DFT results

ordered GeS0.2Se0.6Te0.2 (space group R3m, rhombohedral), R3m site ordering, fraction of unlike pairs = 29% / HSE06 / theoretical VBM–CBM gap 0.53 eV
LuNi2Ge2 (space group I4/mmm) / PBEsol+DMFT / theoretical VBM–CBM gap 0.00 eV
Tl2CeAcSe4 (space group P2/m, monoclinic) / HSE06 / theoretical VBM–CBM gap 2.10 eV
Ti3PbO (space group Pm-3m) / rVV10+SOC / theoretical VBM–CBM gap 0.00 eV
SnSi9 (space group Cc) / HSE06 / theoretical VBM–CBM gap 1.02 eV
Ca2TaIr4Ga3 (space group P-4m2, tetragonal) / r²SCAN / theoretical VBM–CBM gap 0.00 eV
UPd4Al (space group F-43m, cubic) / HSE06 / theoretical VBM–CBM gap 0.00 eV
B3 BeS / HSE06+D3 / theoretical VBM–CBM gap 3.98 eV [experiment: band gap 5.5 eV]
zinc blende MgS / revPBE / theoretical VBM–CBM gap 3.42 eV
CoCrO3 (space group R-3, rhombohedral) / r2SCAN+U / theoretical VBM–CBM gap 2.37 eV
Li8TaO6 (space group P-1, triclinic) / HSE06 / theoretical VBM–CBM gap 1.72 eV
CaLaMgZn (space group F-43m) / r²SCAN / theoretical VBM–CBM gap 0.00 eV
NaTlNpCl6 (space group P-31c, trigonal) / HSE06 / theoretical VBM–CBM gap 2.96 eV
YSc2In3Se6 (space group C2/m, monoclinic) / HSE06 / theoretical VBM–CBM gap 0.81 eV
NaZn2AlSe4 (space group P1, triclinic) / N12 / theoretical VBM–CBM gap 1.30 eV
Nd2MnRePb2 (space group P-4m2, tetragonal) / PBEsol+DMFT (remark: 4f levels left out) / theoretical VBM–CBM gap 0.00 eV
WMo2S4Te2 (space group Cm), -1% uniaxial strain along [010] / HSE06+D3(BJ) / theoretical VBM–CBM gap 1.22 eV
La2NiO4 (space group I4/mmm) / PBEsol (remark: doubtful: the gap is so narrow that the bands may be crossed or inverted) / theoretical VBM–CBM gap 0.08 eV [experiment: band gap 4.0 eV (K2NiF4 type)]
RbErSnTe3 (space group P21/m, monoclinic) / HSE06 (remark: 4f levels left out) / theoretical VBM–CBM gap 1.33 eV
CsK2GaBr4 (space group Cmcm, orthorhombic) / HSE06 / theoretical VBM–CBM gap 3.69 eV
ordered Sn0.5Si3.5N5 (space group Pc, monoclinic) / HSE06 / theoretical VBM–CBM gap 3.76 eV
Li3BN2 (space group P21/c) / HSE06 / theoretical VBM–CBM gap 4.70 eV
orthorhombic PdSe2 (space group Pbca), on the r2SCAN structure / LC-ωPBE / theoretical VBM–CBM gap 5.54 eV [experiment: band gap 0.4 eV (thermal gap)]
Si3CCl8 (space group P-1, triclinic) / HSE06 / theoretical VBM–CBM gap 5.81 eV